When Rb4ThO4 (C2/m) is calculated with r2SCAN, the energy above hull (E_hull) is 15 meV/atom, the atomisation energy per atom is 4.42 eV per atom, the ρ_calc is 5.12 g cm⁻³ and the SOC-corrected formation energy is -2.170 eV per atom. We ran r2SCAN on Cs3RbCd2Ge2 (Pm) and found that its energy above hull (E_hull) is 3 meV/atom, its atomisation energy per atom is 1.79 eV per atom and its ρ_calc is 4.36 g cm⁻³. We ran r2SCAN+U on NaTl2TiF6 (I4/mmm) and found that its energy above hull (E_hull) is 0.0 meV/atom, its ρ_calc is 6.38 g cm⁻³ and its SOC-corrected formation energy is -2.869 eV per atom. We ran r2SCAN+U on CaFe3Si4O12 (C2) and found that its energy above hull (E_hull) is 7 meV/atom and its ρ_calc is 3.80 g cm⁻³.